Formula	Space group	Theory	Remark	Magnetic moment [μB/formula unit]
WCrSi4C6	P3m1	MS0	another spin order may be lower	2.03
orthorhombic FeReO₄	Immm, No. 71	DFT (r2SCAN)	-	4.00
tetragonal Fe₉PtNi₂	P4/mmm, No. 123	DFT-PBE	another spin order may be lower	25.83
tetragonal KNi₂TeS	I4mm, No. 107	DFT (r2SCAN)	the magnetic order is undecided	1.74
Mn12Si3Ge	Pm-3m	DFT-PBEsol	doubtful; another spin order may be lower	4.19
hexagonal CoIr₂Zn	P-6m2, No. 187	DFT-PBEsol	-	0.00
orthorhombic ZrFeNi	Imma, No. 74	DFT (r2SCAN)	-	0.00
orthorhombic CsAuHg	Imm2, No. 44	DFT (r2SCAN)	-	0.00
NbS2ICl	Cm	r2SCAN+rVV10	-	0.00
tetragonal Fe₄Pt₅Ni₄	I4/m, No. 87	DFT-PBEsol	another spin order may be lower	15.72
monoclinic PtSeO₅	P2₁/c, No. 14	r2SCAN+rVV10	-	0.00
monoclinic TaVSe₅	P2/m, No. 10	AM05	another spin order may be lower	0.58
trigonal LiSiC₂	P-3m1, No. 164	DFT (r2SCAN)	-	0.00
hexagonal Ti₂SbS	P6₃/mmc, No. 194	DFT-PBE	-	0.00
orthorhombic Y₄Ni₂Zn₃	Cmmm, No. 65	DFT (r2SCAN)	-	0.00
tetragonal MnSn₂	I4/mcm, No. 140	MS2	other calculations of this phase find no net moment	2.65